Simulation summary

HgReO3 [Pm-3m] by r2SCAN+rVV10 => unit cell volume (5 atoms) 59.40 Å³